Computed values

[r2SCAN-L] Sr2YLaIr [P4/mmm]: unit cell volume (5 atoms) = 195.2 Å³
[DFT-HSE06] SrAu2GaSn [Imm2]: unit cell volume (10 atoms) = 232.9 Å³, volume per atom = 23.29 Å³